At the HSE06 level, VMnB6 (Cm) shows a conventional cell volume (16 atoms) of 121.2 Å³.
According to r²SCAN, ReV4 (R-3m) has a conventional cell volume (hexagonal axes, Z = 3) of 201.4 Å³ and a volume per atom of 13.43 Å³.